Calculated properties

Crystal & Symmetry & System & Theory & Remark & Result \\
\hline
Hg2ZnS3 & Cmc21 & S on Zn's site & HSE06 & further charges may be stable & transition level above valence band (+3/+2) 0.32 eV; transition level below conduction band (+3/+2) 0.94 eV; transition level above valence band (+2/+1) 0.35 eV; transition level below conduction band (+2/+1) 0.91 eV; transition level above valence band (+1/0) 0.84 eV; transition level below conduction band (+1/0) 0.42 eV \\
amorphous Si₀.₆₄Al₀.₁₆B₀.₁Ca₀.₁O₁.₁₁₈N₀.₄₃₅ & - & - & r2SCAN+rVV10 & a learned potential made the glass & density 2.733 g/cm³; Young's modulus 117 GPa; mean coordination of the cations 4.19; mean bond length 1.803 Å; formation energy -2.43 eV/atom \\
ordered Rb₀.₅Li₀.₅NpSe₂ & Cmcm, no. 63 & - & r2SCAN+rVV10 shifted to the HSE06 gap & - & refractive index at 589 nm (along a) 2.28; refractive index at 589 nm (along b) 2.67; refractive index at 589 nm (along c) 2.58 \\
Cu2Ge & P4/nmm & - & r²SCAN & - & field gradient Vzz (Ge) -4.39 ×10²¹ V/m²; field gradient's asymmetry (Ge) 0.00; quadrupole coupling size (Ge) 20.8 MHz; highest NQR line (Ge) 3.47 MHz \\
Zr5TiCo6 & C2/m & - & r²SCAN & - & elastic constant (C46) 1.2 GPa \\
Co₂PtTe₆ & P-31m, no. 162 & - & r2SCAN+rVV10 & - & interband ε2 (0.5 eV) 20; interband ε2 (0.75 eV) 21; interband ε2 (1 eV) 21; interband ε2 (1.25 eV) 27; interband ε2 (1.5 eV) 24; interband ε2 (2 eV) 20 \\
Ca₂AsPO₇ & Cm, no. 8 & - & r²SCAN & - & electronic permittivity 2.77; ionic permittivity 4.99; refractive index 1.66; birefringence 0.036; reflectance below the gap 0.062; electronic polarisability 13.3 Å³ per formula unit \\
SrLa₂PuAs₄ & P2/m, no. 10 & - & r2SCAN+rVV10 & - & calculated band gap with spin-orbit coupling 0.00 eV \\
La3Zn4Ga4 & Immm & - & r²SCAN & - & electrons per atom (filled shells, Ga 4s) 1.3; band centre from the Fermi level (filled shells, Ga 4s) -6.32 eV; electrons per atom (filled shells, Ga 4p) 2.8; band centre from the Fermi level (filled shells, Ga 4p) -2.02 eV \\
amorphous (In₂O₃)₀.₂₆₆(ZnO)₀.₅₀₆(MgO)₀.₂₂₈ & - & - & r2SCAN with HSE06's shift & a learned potential made the glass & refractive index at 633 nm 2.045 \\
Cd₂ScPd₃ & P4/mmm, no. 123 & - & r²SCAN & - & calculated band gap 0.0 eV \\
Cs₃BaCd₂Cl₉ & P-3m1, no. 164 & - & r2SCAN+rVV10 & - & electron effective mass 0.42 electron masses \\